Fe₂As [#129] was studied in r²SCAN, where its S_vib(50 K) equals 8.1 J/(mol K), its S_vib(100 K) equals 30.6 J/(mol K), its S_vib(200 K) equals 70.2 J/(mol K), its S_vib(298 K) equals 97.2 J/(mol K), its S_vib(600 K) equals 147.9 J/(mol K) and its S_vib(1000 K) equals 185.7 J/(mol K).
Within PBEsol+DMFT, Fe₂YGeSi [#107] (biaxially strained by -0.75% in the (001) plane) is found to have an electronic specific heat coefficient of 18.420 mJ/(mol K²).
Within r2SCAN, harmonic, BaPd2In3 [Cmcm] (element: In) is found to have an ω_upper/ω_lower of the lowest phonon gap (r2SCAN, 1 if none) of 1, a zero-point energy (ZPE) calculated with r2SCAN of 19.4 meV atom⁻¹, a S_vib(298 K, r2SCAN) of 268.8 J/(mol K), an average vibrational frequency of In (r2SCAN) of 109 cm^-1, an indium mean force constant ⟨F⟩ calculated with r2SCAN of 96 N/m and an RMS displacement of In along one axis at 0 K (r2SCAN) of 0.0413 Å.
Within PBEsol+DMFT, FeAl₂V [#69] is found to have an electronic specific heat coefficient of 50.68 mJ/(mol K²).
Within r²SCAN, NaBH4 [P42/nmc] is found to have a constant-volume heat capacity at 50 K of 14.4 J/(mol K), a constant-volume heat capacity at 100 K of 36.6 J/(mol K), a constant-volume heat capacity at 200 K of 59.4 J/(mol K), a constant-volume heat capacity at 298 K of 70.8 J/(mol K), a constant-volume heat capacity at 600 K of 97.8 J/(mol K) and a constant-volume heat capacity at 1000 K of 120.0 J/(mol K). Experiment gives NaBH4 (Fm-3m) a heat capacity of 86.8 J/(mol K) (298 K).
Sr2Pd5Sb2 [P4/mmm] was studied in r²SCAN, where its convex hull distance ΔE_hull equals 100 meV atom⁻¹, its cohesive energy per atom equals 3.92 eV per atom, its density of states at the Fermi level equals 0.40 per eV per atom, its unrenormalised electronic heat capacity coefficient equals 8.55 mJ/(mol K²), its theoretical density equals 8.00 g cm⁻³ and its formation energy per atom including spin-orbit coupling equals -0.672 eV per atom.
Pd₆NiZn [#123] was studied in PBEsol+DMFT, where its electronic specific heat coefficient equals 22.760 mJ/(mol K²).
Na2PaTi2S6 [C2/m] was studied in r²SCAN, where its convex hull distance ΔE_hull equals 22 meV atom⁻¹, its cohesive energy per atom equals 4.92 eV per atom, its density of states at the Fermi level equals 0.22 per eV per atom, its unrenormalised electronic heat capacity coefficient equals 5.6 mJ/(mol K²), its theoretical density equals 3.94 g cm⁻³ and its formation energy per atom including spin-orbit coupling equals -1.689 eV per atom.
Within r2SCAN, harmonic, TiC [#194] is found to have an ω_upper/ω_lower of the lowest phonon gap (r2SCAN, 1 if none) of 1, a zero-point energy (ZPE) calculated with r2SCAN of 77.6 meV atom⁻¹, a S_vib(298 K, r2SCAN) of 27.4 J/(mol K) and a C_V per unit volume at 298 K (r²SCAN, harmonic) of 2.82 MJ/(m³·K). Experiment gives TiC (Fm-3m) a standard entropy of 24.2 J/(mol K) (298 K).
Within r2SCAN+rVV10, rhombohedral SbI3 [R-3] is found to have a constant-volume heat capacity at 50 K of 66.8 J/(mol K), a constant-volume heat capacity at 100 K of 88.4 J/(mol K), a constant-volume heat capacity at 200 K of 96.8 J/(mol K), a constant-volume heat capacity at 298 K of 98.4 J/(mol K), a constant-volume heat capacity at 600 K of 99.6 J/(mol K) and a constant-volume heat capacity at 1000 K of 99.6 J/(mol K). When SbI3 (R-3) is measured, the heat capacity is 97.57 J/(mol K) (298 K).
amorphous Ge–As–Te–Se (28 at.% Ge, 29 at.% As, 23 at.% Te and 20 at.% Se) was studied in r2SCAN+rVV10 (remark: a learned potential made the glass), where its vibrational entropy S_vib at 300 K equals 4.97 k_B per atom and its zero point energy E_ZP equals 25.8 meV atom⁻¹.
Within r²SCAN, Mo₃W₂Nb [#74] is found to have a convex hull distance ΔE_hull of 25 meV atom⁻¹, a cohesive energy per atom of 6.59 eV per atom, a density of states at the Fermi level of 0.43 per eV per atom, an unrenormalised electronic heat capacity coefficient of 6.12 mJ/(mol K²), a theoretical density of 12.89 g cm⁻³ and a formation energy per atom including spin-orbit coupling of -0.044 eV per atom.
Within PBEsol+DMFT, AuMo₂ [#139] (constrained to the Ta₂Au lattice) is found to have an electronic specific heat coefficient of 7.887 mJ/(mol K²).
B₆Sb [#166] was studied in r2SCAN+rVV10, harmonic, where its ω_upper/ω_lower of the lowest phonon gap (r2SCAN, 1 if none) equals 1.03, its zero-point energy (ZPE) calculated with r2SCAN equals 113.3 meV atom⁻¹ and its S_vib(298 K, r2SCAN) equals 66.5 J/(mol K).
CuPt₄Mg₂Si₃ [#115] was studied in r²SCAN, where its convex hull distance ΔE_hull equals 96 meV atom⁻¹, its cohesive energy per atom equals 5.05 eV per atom, its density of states at the Fermi level equals 0.30 per eV per atom, its unrenormalised electronic heat capacity coefficient equals 7.0 mJ/(mol K²), its theoretical density equals 10.01 g cm⁻³ and its formation energy per atom including spin-orbit coupling equals -0.629 eV per atom.
Within r²SCAN, Ir₃NiY₂Si₄ [#115] is found to have a convex hull distance ΔE_hull of 62 meV atom⁻¹, a cohesive energy per atom of 6.33 eV per atom, a density of states at the Fermi level of 0.48 per eV per atom, an unrenormalised electronic heat capacity coefficient of 11.2 mJ/(mol K²), a theoretical density of 9.44 g cm⁻³ and a formation energy per atom including spin-orbit coupling of -1.034 eV per atom.
Co₃FeMo₂ [#194] was studied in r²SCAN, where its convex hull distance ΔE_hull equals 147 meV atom⁻¹, its cohesive energy per atom equals 4.94 eV per atom, its density of states at the Fermi level equals 1.03 per eV per atom, its unrenormalised electronic heat capacity coefficient equals 14.58 mJ/(mol K²) and its theoretical density equals 9.45 g cm⁻³.
Within r²SCAN, Ca3Ga4Si2 [C2/m] is found to have a convex hull distance ΔE_hull of 108 meV atom⁻¹, a cohesive energy per atom of 3.45 eV per atom, a density of states at the Fermi level of 0.34 per eV per atom, an unrenormalised electronic heat capacity coefficient of 7.20 mJ/(mol K²) and a theoretical density of 3.92 g cm⁻³.
Within r²SCAN, CsP₄N₇ [#62] is found to have a S_vib(50 K) of 10 J/(mol K), a S_vib(100 K) of 35 J/(mol K), a S_vib(200 K) of 96 J/(mol K), a S_vib(298 K) of 155 J/(mol K), a S_vib(600 K) of 302 J/(mol K) and a S_vib(1000 K) of 437 J/(mol K).
An isolated sheet of Fe₃GeTe₂ [#194] (1-layer) was studied in PBEsol+DMFT, where its electronic specific heat coefficient equals 113.52 mJ/(mol K²).
Within r²SCAN, VTi₆S₁₂ [#12] is found to have a convex hull distance ΔE_hull of 2 meV atom⁻¹, a cohesive energy per atom of 5.13 eV per atom, a density of states at the Fermi level of 0.29 per eV per atom, an unrenormalised electronic heat capacity coefficient of 13.1 mJ/(mol K²) and a theoretical density of 3.37 g cm⁻³.
Within r²SCAN, In₆ZnY [#123] is found to have a convex hull distance ΔE_hull of 92 meV atom⁻¹, a cohesive energy per atom of 2.68 eV per atom, a density of states at the Fermi level of 0.46 per eV per atom, an unrenormalised electronic heat capacity coefficient of 8.72 mJ/(mol K²) and a theoretical density of 7.26 g cm⁻³.
IrRhHfMg [#216] was studied in r²SCAN, where its convex hull distance ΔE_hull equals 0.0 meV atom⁻¹, its cohesive energy per atom equals 6.08 eV per atom, its density of states at the Fermi level equals 0.14 per eV per atom, its unrenormalised electronic heat capacity coefficient equals 1.32 mJ/(mol K²), its theoretical density equals 12.98 g cm⁻³ and its formation energy per atom including spin-orbit coupling equals -0.912 eV per atom.
In₂NiCa [#63] (element: In) was studied in r2SCAN, harmonic, where its ω_upper/ω_lower of the lowest phonon gap (r2SCAN, 1 if none) equals 1, its zero-point energy (ZPE) calculated with r2SCAN equals 24.2 meV atom⁻¹, its S_vib(298 K, r2SCAN) equals 154.8 J/(mol K), its average vibrational frequency of In (r2SCAN) equals 107 cm^-1, its indium mean force constant ⟨F⟩ calculated with r2SCAN equals 89 N/m and its RMS displacement of In along one axis at 0 K (r2SCAN) equals 0.0398 Å.